Simulation summary

monoclinic BiP5 (#11) was studied in DFT-r2SCAN, where its atomic volume equals 22.2 Å³ per atom.
Within DFT-r2SCAN, Sr3Cu2Ga2 (Pbcm) is found to have a Sr 4d PDOS at EF (states/eV/Sr atom) of 0.48, a Cu 3d PDOS at EF (states/eV/Cu atom) of 0.12, a Ga 4s PDOS at EF (states/eV/Ga atom) of 0.019 and a Ga 4p PDOS at EF (states/eV/Ga atom) of 0.81.